r2SCAN+rVV10 run on ferroelectric LiNbO3 [R3c] finished: unit cell volume (hexagonal axes) = 313.7 Å³, number of atoms in the cell = 30
PET-MAD-S 1.6 (machine-learned potential) run on Pd3IrY2 [R-3m, #166] finished: cell volume V (hexagonal axes) = 330.3 Å³, number of formula units Z = 3, volume per atom = 18.35 Å³
GGA-PBE run on V2LaGeSi [Imma, #74] finished: unit-cell volume = 384.2 Å³, number of atoms in the cell = 20, volume per atom = 19.21 Å³
GGA-PBEsol run on HfTa3Nb4 [P4/mmm] finished: conventional cell volume = 143.9 Å³, number of atoms in the cell = 8, volume per atom = 17.99 Å³
r2SCAN+rVV10 run on C13H10CrO5 [P-1, #2] finished: volume of the conventional unit cell = 574.8 Å³, number of atoms in the cell = 58
HISS run on WHfSi [Pnma, #62] finished: unit cell volume (Z = 4) = 195.4 Å³
r²SCAN run on SrGeO2 [Pnma, #62] finished: unit cell volume = 284.3 Å³, number of formula units Z = 4, volume per atom = 17.77 Å³
PBE+U run on Ti2Gd2O5Te2 [I4/mmm, #139] finished: cell volume V = 417.3 Å³, number of atoms in the cell = 22